We ran r²SCANh on LiLuMo2O8 in C2/m and found that its net magnetic moment is 0.0 μB per atom.